Calculated properties

[r2SCAN+rVV10] Cl2 Cs1 Li1 in P4/nmm, #129: energy above hull (E_hull) = 3 meV per atom, cohesive energy = 3.49 eV per atom, crystal density = 3.16 g/cm^3